{"formula": "ordered Sc4FeIn0.5Ga2.5", "sg": "I4/mmm", "xc": "DFT (PBEsol)", "unit cell volume [Å³]": 564.0, "number of atoms in the cell": 32}
{"formula": "potassium bromide", "sg": "P63/mmc", "xc": "DFT (PBE)", "unit cell volume [Å³]": 185.3, "number of formula units Z": 2}
{"formula": "KPdO6Br", "sg": "P312", "xc": "optB88-vdW", "unit cell volume [Å³]": 132.3, "number of atoms in the cell": 9}
{"formula": "ordered Mg0.5Cd0.5Se", "sg": "P3m1", "xc": "DFT (r2SCAN)", "unit cell volume [Å³]": 110.3, "number of atoms in the cell": 4}
{"formula": "CaIrFeGe2", "sg": "I-4m2", "xc": "PET-OMat-S (machine-learned potential)", "unit cell volume [Å³]": 175.9, "number of atoms in the cell": 10, "volume per atom [Å³]": 17.59}
{"formula": "CaHN", "sg": "Ama2", "xc": "PET-OMat-S (machine-learned potential)", "unit cell volume (Z = 4) [Å³]": 134.9, "volume per atom [Å³]": 11.24}
{"formula": "C2H4N2Se2", "sg": "P21/c", "xc": "rVV10", "unit cell volume [Å³]": 270.4, "number of formula units Z": 2, "volume per atom [Å³]": 13.52}
{"formula": "titanium diantimonide", "sg": "I4/mmm", "xc": "PET-OMat-S (machine-learned potential)", "unit cell volume (6 atoms) [Å³]": 129.7}